Calculated properties

PET-MAD-S 1.6 (machine-learned potential) run on Al4Ga2N5As (space group Cm) finished: θ_D from the mean sound velocity = 683.5 K
r2SCAN with HSE06 band edges run on YBa2HO3 (space group P4/nmm), H vacancy defect (VH) finished: ZPL (h⁺ capture at q = 0) = 3.20 eV, lattice relaxation energy for hole capture by the 0 charge state = 0.98 eV, ⟨ħω⟩ (h⁺ capture, initial q = 0) = 46 meV, ΔE_b (classical, nonradiative hole capture, q = 0) = 1.25 eV, emission peak energy for radiative hole capture in charge state 0 = 2.22 eV, emission FWHM at room temperature for hole capture in charge state 0 = 0.59 eV
r2SCAN+rVV10 run on AlIn4AgSe8 (space group P-42m) (remark: without LO-TO splitting) finished: highest-frequency Γ mode without LO–TO splitting = 362 cm-1
PET-OMat-S (machine-learned potential) run on RuPS (space group P2_1/c), Te-for-S substitution (TeS), 1 in 12 finished: substitution energy = 1.5 eV
HSE06 run on Sr6YAl(BO3)6 (space group R-3) finished: high-frequency dielectric constant = 2.92, refractive index n = 1.71, optical birefringence = 0.016, reflectivity below the band gap = 0.068, electronic polarizability = 36.2 Å³ per formula unit
r²SCAN run on Zn5Pd2Ir (space group I4/mmm) finished: avg. Bader charge (Ir) = -1.05 e, avg. Bader charge (Pd) = -0.46 e, avg. Bader charge (Zn) = 0.39 e
r²SCAN run on HfTi5N4 (space group C2/m) finished: interband imaginary permittivity ε″ at 3 eV = 12, interband imaginary permittivity ε″ at 5 eV = 8.4
HSE06 run on Sn2CdS3 (space group I4/mmm) finished: DOS near E_F (about ±0.2 eV) = 0.024 states/eV per atom